Calculated properties

When monoclinic ScOF [P2_1/c] is calculated with DFT (r2SCAN), the volume of the conventional unit cell is 137.2 Å³ and the number of atoms in the cell is 12.
We ran DFT (r2SCAN) on Zr3HfSb2P2 [P3m1] and found that its cell volume V (8 atoms) is 168.9 Å³.
We ran DFT (r2SCAN) on GdNa3Cl6 [R-3] and found that its conventional cell volume (hexagonal axes) is 807.6 Å³ and its number of atoms in the cell is 30.
We ran PET-OMat-S (machine-learned potential) on ZrTi3Co4Ge4 [Pm] and found that its cell volume V is 172.1 Å³ and its number of atoms in the cell is 12.
We ran PBE+U on Mn4GdB4 [P4_2/nmc] and found that its unit cell volume (18 atoms) is 186.8 Å³ and its volume per atom is 10.38 Å³.
We ran PBE+U on Mn2GdGeC [Cmcm] and found that its cell volume V is 292.2 Å³ and its number of formula units Z is 4.
When MoSi2-type PdZr2 [I4/mmm] is calculated with DFT (r2SCAN), the unit cell volume is 120.1 Å³, the number of formula units Z is 2 and the volume per atom is 20.02 Å³.
We ran SevenNet-0 (machine-learned potential) on CoFeCrSi [F-43m] and found that its cell volume V (Z = 4) is 180.4 Å³.